Calculated properties

We ran MACE-MPA-0 (machine-learned potential) on Y2CoIr2Pd in C2/m (remark: not the ground state) and found that its minimum optical phonon frequency ω_min at the Γ point (imaginary modes negative) is 62.60 cm^-1.

When Sc2Ti3Ge4 in P21/c is calculated with r2SCAN, the 3d-projected local density of states at the Fermi level per eV per scandium atom is 0.73, the 3d-projected local density of states at the Fermi level per eV per titanium atom is 1.18, the 4s-projected local density of states at the Fermi level per eV per germanium atom is 0.007 and the 4p-projected local density of states at the Fermi level per eV per germanium atom is 0.10.

We ran r2SCAN on DySnGe in Cmcm and found that its (ρλ)_max (worst transport axis) is 29.2 ×10⁻¹⁶ Ω m².

When a SrZn3O4(31-1) slab in Cm is calculated with r2SCAN, the surface formation energy is 0.9 J/m^2.

We ran r2SCAN+rVV10 with HSE06 band edges on F-43m AlAs(110) on Fd-3m Si(110) and found that its valence-band offset (AlAs minus Si) is -0.55 eV and its conduction-band offset (AlAs minus Si) is 0.31 eV.

When Ta3NbW in C2/m is calculated with r2SCAN, the real dielectric function ε_1(633 nm) is -0.12 and the imaginary permittivity ε″ at 633 nm is 15.

We ran PBEsol on ordered In0.2Al0.8As0.2Sb0.2P0.6 in Cm (remark: doubtful) and found that its effective mass of electrons is 0.34 m_e.

We ran r2SCAN on Li3GdSb2 in P-3m1 (for T = 300 K) and found that its phonon frequency at which cumulative κ_lat reaches 50% of the total is 49 cm^-1 and its phonon frequency at which cumulative κ_lat reaches 90% of the total is 80 cm^-1.

When MgInRhO4 in P4122 is calculated with r2SCAN, the bulk modulus B is 177 GPa.

When the Hf(Sc) defect in ScI3 in R-3 is calculated with r2SCAN+rVV10 with HSE06 band edges (remark: further charges may be stable), the zero-phonon line for hole capture in charge state 0 is 2.23 eV, the reorganization energy for hole capture by the q = 0 defect is 0.48 eV, the average vibrational quantum for hole capture by a center of charge 0 is 20 meV, the HR factor S, lower limit (h⁺ capture, charge state 0) is 24.4, the classical barrier ΔE_b for non-radiative hole capture in the 0 charge state is 1.61 eV and the emission peak energy for radiative hole capture in charge state 0 is 1.75 eV.

When Cr2GeVTe6 in R3 is calculated with r2SCAN+rVV10, the theoretical density is 6.35 g cm⁻³.

When RbCeVO5 in C2/c is calculated with r2SCAN, the V_zz at the Rb nucleus is -4.90 ×10²¹ V/m², the rubidium electric field gradient (EFG) asymmetry parameter is 0.94, the magnitude of the Rb quadrupole coupling constant is 15.8 MHz, the highest pure quadrupole resonance frequency of rubidium is 9.00 MHz, the V_zz at the Ce nucleus is 19.0 ×10²¹ V/m² and the cerium electric field gradient (EFG) asymmetry parameter is 0.96.

We ran r2SCAN+U+rVV10 on MoAs2O7 in P21/c and found that its energy above the hull (EAH) is 30 meV per atom and its theoretical density is 4.27 g cm⁻³.

When CaPt2B2C in I4/mmm is calculated with r2SCAN, the intraband plasma frequency is 3.54 eV, the rms electron group velocity at E_F is 6.97 ×10⁵ m/s, the ρ_0λ product is 28.5 ×10⁻¹⁶ Ω m², the minimum unscreened plasma frequency is 3.52 eV, the largest principal plasma frequency is 3.55 eV and the ρ × λ (best axis) is 27.7 ×10⁻¹⁶ Ω m².

We ran r2SCAN on Sc4Pt7Si2 in Pbam and found that its bulk modulus B is 178 GPa.

We ran r2SCAN on YAu3Al2 in Cmmm and found that its Fermi-level density of states g(E_F) in the presence of SOC is 0.36 per eV per atom.